DFT (PBEsol) predicts that Fe4PtPd2Ni3(110) (P4mm) (slab thickness = 5.5 Å) has a theoretical energy band gap of 0.00 eV.
r2SCAN with HSE06 band edges predicts that an Ag vacancy defect in silver tetrathioarsenate (Ag3AsS4) (Pmn2_1) (4b site (0.23, 0.31, 0.46), under growth conditions most favorable to the defect) has a formation energy at the VBM for charge state 0 of 1.08 eV and a formation energy at the VBM for charge state -1 of 1.21 eV.
DFT (r2SCAN) predicts that Y2ZrCo2 (Immm) has a bulk modulus of 75 GPa.
r2SCAN+rVV10 gives KNaNpSe3 (P2_1/m) an average volume per atom of 28.1 Å³/atom.
DFT (r2SCAN) gives Ca3Pt2 (R-3) a ρλ figure of merit along the worst transport axis of 38.2 ×10⁻¹⁶ Ω m².
DFT (r2SCAN) gives zinc monoxide (ZnO) a pressure coefficient of the highest-frequency mode of 4.8 cm-1/GPa, a mode Grüneisen parameter γ of the highest optical phonon of 1.31, a minimum mode Grüneisen parameter γ_min (ω ≥ 50 cm-1) of -1.6 and a volumetric elastic modulus of 150 GPa. In the lab, it shows a bulk modulus of 143.5 GPa (zincite, single crystal, 298 K, adiabatic).
DFT (r2SCAN) predicts that PdO2F (C222_1) (ε_biax = +3% in the (010) plane) has a maximum first-shell bond length around oxygen of 1.310 Å and an out-of-plane strain normal to (010) of -1.082 %.
DFT (r2SCAN) gives Ba(N3)Cl (P2_1/m) (at 300 kelvin) a cutoff frequency for 50% of the phonon heat transport of 46 cm-1.